r2SCAN run on ordered Hf0.5Ti0.5Pd2 [C2/m, monoclinic] finished: Hf 5d orbital occupancy per atom = 2.9, centroid of the occupied Hf 5d PDOS (E_F = 0) = -2.80 eV, Ti 3d orbital occupancy per atom = 2.7, centroid of the occupied Ti 3d PDOS (E_F = 0) = -1.99 eV, Pd 4d orbital occupancy per atom = 9.3, centroid of the occupied Pd 4d PDOS (E_F = 0) = -3.23 eV